K2W2O7 [P21/c] was studied in HSE06 hybrid DFT, where its electronic contribution to the dielectric constant equals 3.60, its index of refraction (n) equals 1.90, its double refraction equals 0.227, its reflectance in the transparent region below the gap equals 0.096 and its high-frequency polarizability α∞ equals 17.8 Å³ per formula unit.
orthorhombic MnFeGaO4 [Imma, No. 74] was studied in HSE06 hybrid DFT, where its electronic contribution to the dielectric constant equals 4.51, its index of refraction (n) equals 2.12, its double refraction equals 0.025, its reflectance in the transparent region below the gap equals 0.129 and its high-frequency polarizability α∞ equals 9.87 Å³ per formula unit.
monoclinic Pt2SnO6 [C2/m, No. 12] was studied in HSE06 hybrid DFT, where its electronic contribution to the dielectric constant equals 5.50, its index of refraction (n) equals 2.35, its double refraction equals 0.876, its reflectance in the transparent region below the gap equals 0.162 and its high-frequency polarizability α∞ equals 15.5 Å³ per formula unit.
RbLaF4 [Pnma] was studied in r2SCAN meta-GGA, where its electronic contribution to the dielectric constant equals 2.38, its ε_ion equals 5.85, its index of refraction (n) equals 1.54, its double refraction equals 0.028, its reflectance in the transparent region below the gap equals 0.046 and its high-frequency polarizability α∞ equals 7.58 Å³ per formula unit.
Within r2SCAN meta-GGA, monoclinic Sr(IO3)2·H2O [C2/c, No. 15] (remark: has imaginary modes) is found to have an electronic contribution to the dielectric constant of 3.30, an ε_ion of 7.51, an index of refraction (n) of 1.82, a double refraction of 0.113, a reflectance in the transparent region below the gap of 0.084 and a high-frequency polarizability α∞ of 17.3 Å³ per formula unit.
Within r2SCAN and r2SCAN+rVV10, trigonal YSiTe3 [P-31m, No. 162] is found to have an electronic contribution to the dielectric constant of 7.91, an ε_ion of 3.23, an index of refraction (n) of 2.81, a double refraction of 0.516, a reflectance in the transparent region below the gap of 0.226 and a high-frequency polarizability α∞ of 27.7 Å³ per formula unit.
Within GGA-PBEsol, cubic ferrous disulfide is found to have an electronic contribution to the dielectric constant of 20.5. In the lab, it shows an electronic permittivity of 21.32 (infrared reflectivity oscillator fit).
calcium-ferrite-type CaGa2O4 was studied in HSE06 hybrid DFT, where its electronic contribution to the dielectric constant equals 3.80, its index of refraction (n) equals 1.95, its double refraction equals 0.037, its reflectance in the transparent region below the gap equals 0.103 and its high-frequency polarizability α∞ equals 8.27 Å³ per formula unit. When CaGa2O4 (phase not stated) is measured, the refractive index is 1.778 (at 589 nm, greatest principal value).